Computed values

| Crystal | Method | Result |
|---|---|---|
| ZrSeS on Mo0.5W0.5Se2 | HSE06 with r2SCAN's spin-orbit shift | calculated energy gap of Mo0.5W0.5Se2 1.76 eV; calculated energy gap of ZrSeS 1.38 eV |
| PtSTe/WTeS vdW heterojunction | HSE06 with r2SCAN's spin-orbit shift | calculated energy gap of WTeS 1.65 eV; calculated energy gap of PtSTe 1.23 eV |
| Mo0.5W0.5Se2 on MoS2 | HSE06 with r2SCAN's spin-orbit shift | calculated energy gap of MoS2 2.07 eV; calculated energy gap of Mo0.5W0.5Se2 1.76 eV |
| TeO2 on ZrSe2 | HSE06 with r2SCAN's spin-orbit shift | calculated energy gap of ZrSe2 1.08 eV; calculated energy gap of TeO2 3.67 eV |
| TiNBr/WS2 vdW heterojunction | HSE06 with r2SCAN's spin-orbit shift | calculated energy gap of WS2 2.04 eV; calculated energy gap of TiNBr 1.60 eV |
| MoxW1−xS2 (x = 0.75)/PtSTe vdW heterojunction | HSE06 with r2SCAN's spin-orbit shift | calculated energy gap of PtSTe 1.23 eV; calculated energy gap of Mo0.75W0.25S2 2.06 eV |
| SbI3/MoSi2N4 vdW heterojunction | HSE06 with r2SCAN's spin-orbit shift | calculated energy gap of MoSi2N4 2.40 eV; calculated energy gap of SbI3 2.42 eV |
| HfSe3/GaS vdW heterojunction | HSE06 with r2SCAN's spin-orbit shift | calculated energy gap of GaS 3.30 eV; calculated energy gap of HfSe3 1.05 eV |
| CdPSe3/MoSi2N4 vdW heterojunction | HSE06 with r2SCAN's spin-orbit shift | calculated energy gap of MoSi2N4 2.396 eV; calculated energy gap of CdPSe3 2.368 eV |